DFT results

When GST-124 (R-3m) is calculated with r2SCAN meta-GGA, the λ (r2SCAN, electron doping of 0.05 e/atom) is 0.80, the r2SCAN logarithmically averaged phonon energy ħω_log with 0.05 added electrons per atom is 8.6 meV, the Tc (anisotropic, r2SCAN, 0.05 e⁻/atom doping) is 4.8 K and the r2SCAN-calculated critical temperature for superconductivity at an electron doping level of 0.05 per atom is 4.6 K.